Computed values

r2SCAN meta-GGA gives LiH2AsO4 (Pna21) a second-order elastic constant C44 of 19.8 GPa, a second-order elastic constant C55 of 16.8 GPa and a second-order elastic constant C66 of 19.5 GPa.

r2SCAN+rVV10 predicts that K6Si2OS6 (P21/c) has an electron band mass of 0.41 mₑ.